According to r2SCAN, NbW2 in I4/mmm has a unit cell volume (6 atoms) of 99.06 Å³.
According to PBEsol, BSb2Sc4 in I4/mmm has a volume of the unit cell of 296.1 Å³ and a number of atoms in the cell of 14.
At the HSE06 level, LuNi2 Laves phase in Fd-3m shows a unit-cell volume of 349.6 Å³, a number of formula units Z of 8 and a volume per atom of 14.57 Å³.
At the HISS level, InAl2NSb2 in Cm shows a cell volume V (Z = 2) of 274.0 Å³.
At the GFN1-xTB (tight binding) level, RhRu7 in Fm-3m shows a unit cell volume of 450.2 Å³ and a number of formula units Z of 4.
At the r2SCAN level, Ga3GeSr4 in Amm2 shows a unit cell volume of 488.5 Å³ and a number of formula units Z of 2.
According to PET-OMat-S (machine-learned potential), As4B8NSb3 in P3m1 has a volume of the conventional unit cell of 236.4 Å³, a number of formula units Z of 1 and a volume per atom of 14.77 Å³.
At the r2SCAN level, Ba2CmSbO6 in R-3 shows a unit cell volume (hexagonal axes, 30 atoms) of 469.8 Å³.
According to r2SCAN+rVV10, half-Heusler BiPtY has a volume of the unit cell of 297.4 Å³ and a number of formula units Z of 4.
At the r2SCAN level, Cu5Mg2Zn in P4/mmm shows a cell volume V (Z = 1) of 105.9 Å³.
According to rVV10, Se4TaTe2Zr2 in C2/m has a volume of the conventional unit cell (Z = 2) of 486.7 Å³.
At the rVV10 level, MgMn2O8 in P-3m1 shows a conventional cell volume (Z = 1) of 151.3 Å³.
At the rigid-ion Morse (force field) level, CoMgO2 in Cm shows a unit cell volume of 96.18 Å³, a number of atoms in the cell of 8 and a volume per atom of 12.02 Å³.
At the PBEsol level, CuMn2Sn in Ama2 shows a conventional cell volume of 219.0 Å³, a number of atoms in the cell of 16 and a volume per atom of 13.69 Å³.
At the PBEsol level, Hg2SSe in Cm shows a unit cell volume of 653.9 Å³ and a number of atoms in the cell of 24.
According to r2SCAN, AuFrSe in Cmcm has a conventional cell volume (12 atoms) of 504.2 Å³.
According to PBEsol, ClH3K2Pd in Amm2 has a unit-cell volume (Z = 2) of 254.7 Å³.
At the r2SCAN level, Ga6MgZn in P4/mmm shows a unit cell volume of 139.0 Å³ and a number of formula units Z of 1.
At the r2SCAN level, Sc3SbTe in P4/nmm shows a volume of the unit cell of 240.9 Å³ and a number of formula units Z of 2.
According to r2SCAN+rVV10, CdRbSb in P4/nmm has a volume of the unit cell of 201.3 Å³ and a number of formula units Z of 2.
At the LDA level, As4CdIn2Si in I-42m shows a volume of the conventional unit cell of 405.8 Å³ and a number of atoms in the cell of 16.
At the PBE level, CuMn2InTe4 in I-42m shows a unit cell volume of 490.6 Å³ and a number of atoms in the cell of 16.
According to r2SCAN, AlGaNi3Ta in Pmmm has a conventional cell volume of 150.4 Å³ and a number of atoms in the cell of 12.
At the r2SCAN level, Al2Hf3Zr in P-3m1 shows a unit cell volume of 119.6 Å³, a number of formula units Z of 1 and a volume per atom of 19.93 Å³.
At the SOGGA level, Cr6Ge6Zr in P6/mmm shows a conventional cell volume (13 atoms) of 175.1 Å³.
At the B3LYP level, BaCuFSe in P4/nmm shows a unit cell volume (8 atoms) of 174.2 Å³.
According to optB88-vdW, Au3SeTaTe3 in R3m has a unit cell volume (hexagonal axes) of 739.3 Å³ and a number of formula units Z of 3.
At the optPBE-vdW level, KTaO3 in Pm-3m shows a cell volume of 65.57 Å³ and a number of atoms in the cell of 5.
According to PBE, HgS2Zn in P-4m2 has a unit-cell volume (4 atoms) of 94.36 Å³ and a volume per atom of 23.59 Å³.
According to r2SCAN, CaFeLaO6Ti in Pc has a unit cell volume of 234.2 Å³ and a number of atoms in the cell of 20.
According to PBEsol, F3LiV in R3c has a cell volume (hexagonal axes) of 320.9 Å³ and a number of atoms in the cell of 30.
According to r2SCAN, As4Be3K2Si in C222 has a unit cell volume of 408.2 Å³ and a number of atoms in the cell of 20.